Computed values

SevenNet-l3i5 (machine-learned potential) predicts that In2GaPAs2 [Cm, No. 8] has a cell volume V of 318.7 Å³, a number of formula units Z of 2 and a volume per atom of 26.56 Å³. r2SCAN+D3(BJ) gives PoSe2 [C2/m, No. 12] a volume of the unit cell of 175.8 Å³, a number of formula units Z of 2 and a volume per atom of 29.29 Å³. r²SCAN gives Mn3Fe20B6 [Fm-3m, No. 225] a unit cell volume of 1224 Å³ and a number of atoms in the cell of 116. r2SCAN+D3(BJ)-ATM gives Ba2SrWO6 [Fm-3m, No. 225] a cell volume V (40 atoms) of 633.9 Å³. PBEsol predicts that Y4SbTe3S [Cm, No. 8] has a cell volume V (Z = 2) of 523.1 Å³ and a volume per atom of 29.06 Å³. PBEsol gives Tl2NbBr4I2 [I4/mmm] a volume of the unit cell of 576.3 Å³ and a number of atoms in the cell of 18. PBEsol gives ordered Sn0.25Si0.25Ge0.5 [R3m, No. 160] a unit cell volume (hexagonal axes) of 298.3 Å³ and a number of atoms in the cell of 12. PBEsol gives alpha-boron [R-3m, No. 166] a unit cell volume (hexagonal axes) of 257.7 Å³, a number of atoms in the cell of 36 and a volume per atom of 7.158 Å³. r²SCAN predicts that Ca3Mn3N5 [P-1, No. 2] has a unit cell volume (22 atoms) of 293.9 Å³ and a volume per atom of 13.36 Å³. PBEsol gives PbSnCdS3 [I4mm, No. 107] a volume of the unit cell of 280.5 Å³ and a number of formula units Z of 2. r²SCAN gives Dy2AlS [Cmcm, No. 63] a unit cell volume (16 atoms) of 364.2 Å³. PBEsol gives InGaAsSb [P4/mmm] a unit cell volume (4 atoms) of 92.66 Å³ and a volume per atom of 23.16 Å³. r²SCAN gives SrCuSn2 [Cmcm, No. 63] a unit cell volume (Z = 4) of 407.8 Å³. PBEsol predicts that CoPd5Ni6 [Pmm2, No. 25] has a unit-cell volume (Z = 1) of 148.0 Å³. PET-OMat-S (machine-learned potential) predicts that In2Al2As3P [P1, No. 1] has a cell volume of 409.2 Å³, a number of atoms in the cell of 16 and a volume per atom of 25.58 Å³. r2SCAN+rVV10 predicts that Rb3AlC8Cl6 [P1, No. 1] has a volume of the conventional unit cell of 1560 Å³ and a number of formula units Z of 4. PBE gives InGa2Al2As5 [Cm, No. 8] a conventional cell volume of 494.6 Å³, a number of formula units Z of 2 and a volume per atom of 24.73 Å³. LDA gives MgAgSb [F-43m] a unit-cell volume (Z = 4) of 261.2 Å³. PBEsol gives RuO2 [P42/mnm] a cell volume V (Z = 2) of 61.46 Å³. r²SCAN predicts that orthorhombic dimolybdenum carbide has a unit cell volume (Z = 4) of 148.9 Å³. HSE06 gives BaAg2Al [R-3m] a unit cell volume (hexagonal axes, Z = 3) of 329.3 Å³. PBEsol predicts that Rb2Cu2Cl3Br3 [Cm, No. 8] has a cell volume of 513.5 Å³ and a number of atoms in the cell of 20. LDA predicts that ScAlO3 [Cm] has a unit cell volume of 207.3 Å³ and a number of formula units Z of 4. r²SCAN gives ScInOSe2 [P4/nmm, No. 129] a unit cell volume (Z = 2) of 206.6 Å³. CHGNet 0.3.0+D3(BJ) (machine-learned potential) predicts that 1T-HfSe2 [P-3m1] has a unit cell volume of 71.64 Å³, a number of formula units Z of 1 and a volume per atom of 23.88 Å³. r2SCAN+rVV10 predicts that Pd2Hg [I41/amd, No. 141] has a volume of the unit cell (Z = 8) of 391.2 Å³. r²SCAN gives Zr3TlIn2 [P4/mmm, No. 123] a unit cell volume of 132.8 Å³, a number of atoms in the cell of 6 and a volume per atom of 22.14 Å³. SevenNet-0 (machine-learned potential) predicts that γ''-iron mononitride has a unit cell volume (8 atoms) of 75.69 Å³. r2SCAN+rVV10 predicts that Sc5Se6S2 [Immm, No. 71] has a unit cell volume (52 atoms) of 1211 Å³. SevenNet-l3i5 (machine-learned potential) gives titanium dioxide [C2/m, No. 12] a unit cell volume of 217.3 Å³ and a number of formula units Z of 6. r²SCAN gives MoPtCo [Cmmm, No. 65] a cell volume (Z = 4) of 163.2 Å³ and a volume per atom of 13.60 Å³. PBEsol predicts that Ba2LaVO6 [C2/m, No. 12] has a volume of the conventional unit cell (Z = 2) of 299.0 Å³ and a volume per atom of 14.95 Å³.